Computed values

According to r2SCAN, Cd2Sc2O5 (Cm) has a net spin moment of 0.0 μ_B/atom.
According to r2SCAN, Fe7Ni2 (P-3m1) (+3.6% (0001) biaxial strain, out-of-plane dimension fixed) has a net spin moment of 2.4 μ_B/atom.
According to PBEsol, Sr3(BO3)2 (R-3c) has a net spin moment of 0.0 μ_B/atom.
According to HSE06, NaLiMgCoF6 (R3) has a net spin moment of 0.3 μ_B/atom.
According to HSE06, PbCr2O6 (P-31m) has a net spin moment of 0.2 μ_B/atom.
At the PBEsol level, BaMn2As2 (I4/mmm) ((100)-plane biaxial strain: -1%) shows a net spin moment of 0.0 μ_B/atom.
According to r2SCAN+U, Th3PuO8 (R-3m) has a net spin moment of 0.3 μ_B/atom.
According to r2SCAN, Y5Pt3 (C2/c) has a net spin moment of 0.0 μ_B/atom.